{"formula": "InTe", "sg": "Fm-3m", "xc": "r2SCAN", "unit cell volume [Å³]": 241.6, "number of formula units Z": 4}
{"formula": "ZnSiO3 ilmenite", "xc": "r2SCAN", "unit-cell volume (hexagonal axes) [Å³]": 268.8, "number of atoms in the cell": 30}
{"formula": "PVO4", "sg": "I4_1/amd", "xc": "r2SCAN", "conventional cell volume (24 atoms) [Å³]": 235.2}
{"formula": "PbAl2S4", "sg": "I422", "xc": "HSE06", "unit cell volume [Å³]": 325.9, "number of formula units Z": 2}
{"formula": "Ti3SiGe", "sg": "Cmcm", "xc": "HSE06", "unit cell volume [Å³]": 326.4, "number of atoms in the cell": 20}
{"formula": "Pb2SnS3", "sg": "Imm2", "xc": "PET-OMat-S (machine-learned potential)", "cell volume V (12 atoms) [Å³]": 318.7, "volume per atom [Å³]": 26.56}
{"formula": "Nb2V4InSn", "sg": "Pmmn", "xc": "r2SCAN", "unit cell volume [Å³]": 269.8, "number of formula units Z": 2}
{"formula": "Y4S", "sg": "R-3m", "xc": "MACE-MPA-0 (machine-learned potential)", "conventional cell volume (hexagonal axes) [Å³]": 434.0, "number of formula units Z": 3}